{"compound": "LaRu2P2", "space_group": "I4/mmm, tetragonal", "method": "PW91", "volume of the conventional unit cell (Z = 2) [Å³]": 179.0}
{"compound": "Sr5Co", "space_group": "Pnma, orthorhombic", "method": "DFT-r2SCAN", "volume of the conventional unit cell (Z = 4) [Å³]": 1122}
{"compound": "TiAgAl2", "space_group": "P4/mmm, tetragonal", "method": "DFT-r2SCAN", "volume of the conventional unit cell (4 atoms) [Å³]": 63.80, "volume per atom [Å³]": 15.95}
{"compound": "Nb(BO3)(TeO3)", "space_group": "P2_1, monoclinic", "method": "DFT-HSE06", "volume of the conventional unit cell [Å³]": 272.3, "number of atoms in the cell": 18}